compound & space group & case & functional & remark & result \\
\hline
InP & - & silicon on the indium site neighboring silicon on the indium site & r²SCAN & - & binding energy E$_{b}$ for Si$_{In}^{•}$ + Si$_{In}^{•}$ -> (Si$_{In}$-Si$_{In}$)$^{••}$ (energy cost of separating the pair) -0.40 eV \\
ordered In$_{0.5}$Ga$_{0.5}$F$_{3}$ & #163 & - & r2SCAN shifted to the HSE06 gap & - & ordinary index n$_{o}$ at 589 nm (E ⊥ c) 1.48; index of refraction along c at a wavelength of 589 nm 1.49 \\
ordered Mg$_{0.5}$Hg$_{0.5}$Se & #115 & selenium vacancy & r2SCAN+rVV10 with HSE06 band edges & - & (2+/0) CTL above the VBM 0.83 eV; (2+/0) CTL below the CBM 0.68 eV \\
CaCu3Ga2Nb2O12 & Pn-3 & - & r2SCAN shifted to the HSE06 gap & - & energy at which direct absorption first reaches 10 per micrometre 3.85 eV; 589 nm absorption coefficient due to k-conserving transitions 0.00 per μm; ideal solar conversion efficiency of a 0.5 micron thick PV cell without phonon-assisted absorption 0.8 % \\
EuCrTeO6 & P-31c & - & PBEsol+U & - & highest longitudinal-optic (LO) polar mode frequency 711 1/cm \\
Pb7Se5Te2 & R3m & - & r²SCAN & - & CBM effective mass 0.38 m₀ \\
K$_{3}$AgCo$_{2}$F$_{9}$ & #12 & - & HSE06 & - & max abs(m) in Co atomic spheres 2.58 μ_B; max abs(m) in Ag atomic spheres 0.57 μ_B \\
CH$_{5}$MnO$_{4}$P & #62 & - & r2SCAN+rVV10 shifted to the HSE06 gap & - & refractive index n$_{a}$ at 589 nm 1.58; n (E ∥ b, λ = 589 nm) 1.59; index of refraction along c at a wavelength of 589 nm 1.60 \\
BiMgO$_{3}$ & #148 & - & r²SCAN & - & shear elastic modulus 70.5 GPa; tensile modulus 180 GPa; Poisson's ratio ν 0.27; mass density 6.94 g/cc; hydrostatic bulk modulus 132 GPa; universal elastic anisotropy index 0.03 \\
Y$_{4}$GeAs$_{2}$S & #10 & - & r²SCAN & - & formation energy -1.76 eV/atom \\
Ag$_{3}$ZnF$_{8}$ & #8 & - & r²SCAN & - & largest on-site spin moment (sphere-integrated) 0.43 μ_B \\
non-crystalline HfO$_{2}$ & - & manganese on the hafnium site & HSE06 & this method failed its lab check; a learned potential made the glass & CTL standard deviation across sites, (0/-1), relative to E$_{VBM}$ 0.19 eV; CTL standard deviation across sites, (-1/-2), relative to E$_{VBM}$ 0.43 eV \\
monoclinic Al$_{2}$O$_{3}$ (100)/LaSF (001) & - & - & r2SCAN+rVV10 & - & W$_{sep}$ 0.34 J m-2; minimum interfacial distance 2.82 angstrom; interface dipole 0.12 eV \\
GdBi2O4Br & P4/mmm & - & r2SCAN and HSE06 & - & position of the strongest infrared absorption band 265 1/cm; intensity of the strongest infrared line 4669 km/mol; total IR intensity 7109 km/mol; highest longitudinal-optic (LO) polar mode frequency 532 1/cm \\
CuP2O6 & C2/c & - & r²SCAN & has imaginary modes & largest imaginary phonon frequency -71 1/cm; highest phonon frequency ω$_{max}$ 1337 1/cm; maximum longitudinal phonon frequency at the Gamma point 1335 1/cm \\
non-crystalline Si$_{32.7}$Mg$_{3.2}$O$_{55.1}$N$_{9}$ & - & - & r2SCAN+rVV10 & a learned potential made the glass & ρ 2.331 g/cc; tensile modulus 76.826 GPa; mean cation coordination number 3.986; bond length averaged over all bonds 1.675 angstrom; formation energy per atom -2.639 eV/atom \\
Ca$_{4}$Bi$_{2}$O$_{9}$ & #165 & - & r2SCAN shifted to the HSE06 gap & - & long-wavelength index of refraction 1.99; ε$_{inf}$ 3.97; real refractive index (589 nm) 2.07; double refraction at long wavelengths 0.058; birefringence at a wavelength of 589 nm 0.066; Abbe value 15 \\
Rb$_{2}$KCoH$_{6}$ & #225 & - & r²SCAN & - & nearest-neighbour Co–H distance 1.56 angstrom; nearest-neighbour K–H distance 2.62 angstrom; nearest-neighbour Rb–H distance 3.00 angstrom \\
Y$_{4}$Ru$_{3}$Rh & #47 & - & r²SCAN & - & optical dielectric constant (real part, 633 nm) -2.0; imaginary permittivity ε″ at 633 nm 11 \\
Li$_{2}$CaN & #156 & spin-orbit: if heavy & r²SCAN & - & r2SCAN electron-phonon resistivity at 300 K in the lowest-resistivity direction, including any SOC correction 18.86 micro-ohm cm; ρ$_{max}$/ρ$_{min}$ over directions (r2SCAN, SOC-corrected where applicable) 414.30; phonon contribution to the resistivity at 77 K from Ziman's formula with the r2SCAN functional and any spin-orbit coupling (SOC) correction 2.82 micro-ohm cm; phonon-limited TCR at 300 K (r2SCAN, including any SOC correction) 0.416 % per K; Drude relaxation time at 300 K (r2SCAN, with any spin-orbit correction) 23.0 fs; plasma frequency (r2SCAN, with any SOC correction) 2.75 eV \\
NaScGe2O6 & C2/c & - & r²SCAN & - & one-dimensional rms displacement of Na atoms at 298 K 0.130 angstrom; one-dimensional rms displacement of Sc atoms at 298 K 0.071 angstrom; one-dimensional rms displacement of Ge atoms at 298 K 0.071 angstrom; one-dimensional rms displacement of O atoms at 298 K 0.096 angstrom \\
h-Fe$_{3}$O$_{4}$ & #63 & - & GW (G0W0 from HSE06) & - & theoretical band-gap energy 1.33 eV \\
SrZr6O2F22 & P63mc & Zr on Sr's site, in the growth that favours it most & r2SCAN with HSE06 band edges & further charges may be stable; The perfect crystal gains by a distortion that a defect or a carrier set off in another calculation, so it is probably unstable at 0 K, and these numbers are for the undistorted form & midgap formation energy -2.74 eV \\
Tl2Cr3Te6 & C2/m & - & r2SCAN+rVV10 & - & magnitude of the Cr spin magnetic moment with spin-orbit coupling 3.15 μ_B; magnitude of the Te spin magnetic moment with spin-orbit coupling 0.16 μ_B; net spin magnetic moment including spin–orbit interaction 8.62 μB per formula unit \\